Simulation summary

Within r²SCAN, CaTh4Pd15 (P4/mmm) is found to have a total magnetic moment of 0.00 μB/formula unit.
the iron tin arsenide Fe48Sn15As (Fmm2) was studied in r²SCAN, where its total magnetic moment equals 127.62 μB/formula unit.